First-principles data

C9H8MnO6 (space group #4) by r2SCAN+rVV10 => average Bader charge of Mn 1.61 e, average Bader charge of H 0.22 e, average Bader charge of C 0.47 e, average Bader charge of O -1.27 e
LaAl3AmO7 (space group #4) by r2SCAN meta-GGA => average Bader charge of La 2.20 e, average Bader charge of Al 2.55 e, average Bader charge of Am 1.63 e, average Bader charge of O -1.64 e
Cr3Rh4Ir (space group #139) by r2SCAN meta-GGA => average Bader charge of Cr 0.88 e, average Bader charge of Rh -0.53 e, average Bader charge of Ir -0.53 e
BaCuZnSi2 (space group I-4m2) by r2SCAN meta-GGA => average Bader charge of Ba 1.19 e, average Bader charge of Cu -0.16 e, average Bader charge of Zn 0.11 e, average Bader charge of Si -0.57 e
Tl3InV2Cl9 (space group C2/m) by r2SCAN+U+rVV10 => average Bader charge of Tl 0.80 e, average Bader charge of In 0.87 e, average Bader charge of V 1.62 e, average Bader charge of Cl -0.72 e
Rb2Ag2ThTe4 (space group #12) by r2SCAN+rVV10 => average Bader charge of Rb 0.79 e, average Bader charge of Ag 0.09 e, average Bader charge of Th 2.05 e, average Bader charge of Te -0.95 e
Mg4Pd15Te (space group P4/mmm) by r2SCAN meta-GGA => average Bader charge of Mg 1.62 e, average Bader charge of Pd -0.46 e, average Bader charge of Te 0.40 e
Ca2MgRh5B2 (space group #127) by r2SCAN meta-GGA => average Bader charge of Ca 1.31 e, average Bader charge of Mg 1.55 e, average Bader charge of Rh -0.82 e, average Bader charge of B -0.03 e
Ni5In3Sn2 (space group #63) by r2SCAN meta-GGA => average Bader charge of Ni -0.34 e, average Bader charge of In 0.34 e, average Bader charge of Sn 0.35 e
C16H14N4OS (space group #2) by r2SCAN+rVV10 => average Bader charge of C 0.12 e, average Bader charge of H 0.06 e, average Bader charge of O -1.19 e, average Bader charge of N -0.43 e, average Bader charge of S 0.20 e
C4H6CdN8S2 (space group #14) by r2SCAN+rVV10 => average Bader charge of Cd 1.14 e, average Bader charge of C 0.56 e, average Bader charge of N -0.45 e, average Bader charge of H 0.09 e, average Bader charge of S -0.16 e
PbRuF7 (space group #2) by r2SCAN+rVV10 => average Bader charge of Pb 1.68 e, average Bader charge of Ru 2.54 e, average Bader charge of F -0.60 e